Computed values

| Compound | Symmetry | Functional | Result |
|---|---|---|---|
| Mn3C2 | #167 | PBEsol+DMFT at 600 K with a fixed double counting | percentage of magnetic-ion-derived states at the poorer edge of the DMFT gap Eg, reported as 0 if Eg is zero or set by a wide band 0.00 % |
| rock-salt KF(100) covered by rhombohedral GeSb2Te4(0001) | - | r2SCAN+rVV10 | ideal work of separation 0.17 J m-2; shortest distance across the interface 3.62 Å; dipole-induced potential shift at the interface 0.41 eV |
| Ca6MgIn5 | #65 | r²SCAN | principal EFG component Vzz at the Mg site 0.33 ×10²¹ V/m²; (Vxx − Vyy)/Vzz at the Mg site 0.33; Mg NQCC (absolute value) 1.61 MHz; highest pure quadrupole resonance frequency of magnesium 0.473 MHz |
| ordered Mg2.5Zn1.5Ta2O9 | #143 | r²SCAN | theoretical density 6.79 g/cm³; energy above the convex hull of competing phases 17 meV atom⁻¹; cohesive energy per atom 6.00 eV/atom |